| formula | theory | remark | result |
|---|---|---|---|
| Fm-3m Ag(110) on P21/m Nb2Se3(10-1) | r2SCAN+rVV10 | - | work of separation 0.981 J/m²; shortest nearest-neighbor distance across the interface 2.70 Å; contact potential difference Φ(film) − Φ(substrate) -0.554 eV |
| film of R3m InSe(0001) on P-3m1 La2O3(0001) | r2SCAN+rVV10 | - | work of separation 0.40 J/m²; shortest nearest-neighbor distance across the interface 3.41 Å; dipole-induced potential shift at the interface -0.17 eV |
| I4/mmm SnF4(001) on Fm-3m BaO(100) | r2SCAN+rVV10 | - | work of separation 0.575 J/m²; shortest nearest-neighbor distance across the interface 2.76 Å; dipole-induced potential shift at the interface 3.60 eV |
| Mo(110) coating on La2SiO5(100) | r2SCAN+rVV10 | this method failed a lab check: a work of adhesion's change between two substrates | work of separation 1.37 J/m²; work of adhesion (capped at twice the metal surface energy) 1.37 J/m²; θc 126 degrees |
| film of P63/mmc GaSe(0001) on P-3m1 SrMg2Bi2(0001) | r2SCAN+rVV10 | - | work of separation 0.27 J/m²; shortest nearest-neighbor distance across the interface 3.03 Å |
| Pmmn Cu3Al(001) on Pnma MoO3(100) | r2SCAN+rVV10 | this method failed a lab check: work of separation | work of separation 1.26 J/m² |
| film of Cmcm InI(001) on R-3c Al2O3(01-12) | r2SCAN+rVV10 | - | work of separation 0.542 J/m²; shortest nearest-neighbor distance across the interface 2.37 Å; dipole-induced potential shift at the interface 0.0159 eV |
| film of Fd-3m LaPt2(100) on Cmc21 MoP2(021) | r2SCAN+rVV10 | - | work of separation 2.47 J/m²; shortest nearest-neighbor distance across the interface 2.21 Å; contact potential difference Φ(film) − Φ(substrate) -0.79 eV |
| film of P42/mmc PtS(101) on Fm-3m SrO(100) | r2SCAN+rVV10 | - | work of separation 1.25 J/m²; shortest nearest-neighbor distance across the interface 2.18 Å; dipole-induced potential shift at the interface 2.65 eV |
| film of P63/mmc K3P(10-10) on R-3m CdCl2(0001) | r2SCAN+rVV10 | - | work of separation 0.26 J/m²; shortest nearest-neighbor distance across the interface 3.03 Å; dipole-induced potential shift at the interface -1.96 eV |
| film of Pa-3 MgSe2(100) on Fm-3m LiF(100) | r2SCAN+rVV10 | - | work of separation 0.197 J/m²; shortest nearest-neighbor distance across the interface 2.03 Å; dipole-induced potential shift at the interface 1.82 eV |
| film of I4/mmm TiAl3(101) on I41/a NbO2(101) | r2SCAN+rVV10 | this method failed a lab check: work of separation | work of separation 2.38 J/m² |
| Ca(111) on Al-ended Ti3AlC2(0001) (312 MAX structure) | r2SCAN+rVV10 | - | work of separation 1.64 J/m²; work of adhesion (capped at twice the metal surface energy) 1.12 J/m²; θc 0 degrees; interface distance d_int 2.50 Å |
| Ru(0001) coating on HfSiO4(100) | r2SCAN+rVV10 | this method failed a lab check: a work of adhesion's change between two substrates | work of separation 1.26 J/m²; work of adhesion (capped at twice the metal surface energy) 1.26 J/m²; θc 128 degrees |
| film of I41/a BaWO4(001) on F-43m GaP(100), lattice match 2 | r2SCAN+rVV10 | - | work of separation 0.832 J/m²; shortest nearest-neighbor distance across the interface 2.10 Å; dipole-induced potential shift at the interface -1.69 eV |
| P6/mmm SrAg5(0001) on P63/mmc Ru(0001) | r2SCAN+rVV10 | - | work of separation 2.77 J/m²; shortest nearest-neighbor distance across the interface 2.63 Å; contact potential difference Φ(film) − Φ(substrate) -1.42 eV |
| film of P4/mmm TiAl(101) on Pnnm CrB4(001), lattice match 3 | r2SCAN+rVV10 | - | work of separation 5.10 J/m²; shortest nearest-neighbor distance across the interface 2.24 Å; contact potential difference Φ(film) − Φ(substrate) -0.363 eV |
| film of Fm-3m GeTe(100) on Fm-3m PbSe(100) | r2SCAN+rVV10 | - | work of separation 0.60 J/m²; shortest nearest-neighbor distance across the interface 2.88 Å |
| Os(0001) coating on NbO(110) | r2SCAN+rVV10 | - | work of separation 3.94 J/m²; work of adhesion (capped at twice the metal surface energy) 3.94 J/m²; θc 85 degrees; interface distance d_int 1.96 Å |
| film of Fm-3m NaI(110) on I-42m Ag2ZnSnS4(110) | r2SCAN+rVV10 | - | work of separation 0.51 J/m²; shortest nearest-neighbor distance across the interface 2.64 Å; dipole-induced potential shift at the interface -0.96 eV |
| I4/mcm Zr2Si(101) on Pm-3m TbHg(100) | r2SCAN+rVV10 | - | work of separation 2.57 J/m²; shortest nearest-neighbor distance across the interface 2.83 Å; contact potential difference Φ(film) − Φ(substrate) 0.01 eV |
| Pd(111) coating on Pb-ended PbTiO3(100) | r2SCAN+rVV10 | this method failed a lab check: a work of adhesion's change between two substrates | work of separation 1.12 J/m²; work of adhesion (capped at twice the metal surface energy) 1.12 J/m²; θc 114 degrees |
| film of P63/mmc MoSe2(0001) on P63/mmc K3As(0001) | r2SCAN+rVV10 | - | work of separation 0.402 J/m²; shortest nearest-neighbor distance across the interface 3.34 Å; dipole-induced potential shift at the interface 2.09 eV |
| P63/mmc Ta3AlC2(0001) on Fddd TiSi2(001) | r2SCAN+rVV10 | - | work of separation 4.74 J/m²; shortest nearest-neighbor distance across the interface 2.54 Å; contact potential difference Φ(film) − Φ(substrate) 1.35 eV |
| P41212 SiO2(001) on R-3m GaGeTe(0001) | r2SCAN+rVV10 | - | work of separation 0.51 J/m²; shortest nearest-neighbor distance across the interface 2.48 Å; dipole-induced potential shift at the interface 2.83 eV |
| P-4m2 AlInP2(112) [zincblende (110)] on Pm-3m Ca3PN(110) | r2SCAN+rVV10 | - | work of separation 1.04 J/m²; shortest nearest-neighbor distance across the interface 1.84 Å; dipole-induced potential shift at the interface 2.55 eV |
| film of R-3c Ga2O3(01-12) on Pnna GeAsSe(001) | r2SCAN+rVV10 | - | work of separation 0.527 J/m²; shortest nearest-neighbor distance across the interface 2.74 Å; dipole-induced potential shift at the interface 0.916 eV |
| film of I-42d ZnSnP2(100) on I4/mmm Sr2TiO4(001) | r2SCAN+rVV10 | - | work of separation 0.34 J/m²; shortest nearest-neighbor distance across the interface 1.66 Å; dipole-induced potential shift at the interface 3.23 eV |
| film of P6/mmm YB2(10-11) on I4/mcm Mo5Ge3(110), lattice match 3 | r2SCAN+rVV10 | - | work of separation 3.35 J/m²; shortest nearest-neighbor distance across the interface 2.24 Å; contact potential difference Φ(film) − Φ(substrate) -1.33 eV |
| film of P63/mmc Ti(0001) on P42/mnm TaO2(100) | r2SCAN+rVV10 | - | work of separation 4.18 J/m²; shortest nearest-neighbor distance across the interface 2.03 Å; contact potential difference Φ(film) − Φ(substrate) 0.47 eV |
| film of P6/mmm YSi2(11-20) on Fm-3m Cu(110), lattice match 4 | r2SCAN+rVV10 | - | work of separation 2.49 J/m²; shortest nearest-neighbor distance across the interface 2.24 Å; contact potential difference Φ(film) − Φ(substrate) -0.838 eV |
| P63/mmc WS2(0001) on P42/nmc HfO2(101) | r2SCAN+rVV10 | - | work of separation 0.36 J/m²; shortest nearest-neighbor distance across the interface 2.97 Å; dipole-induced potential shift at the interface -0.08 eV |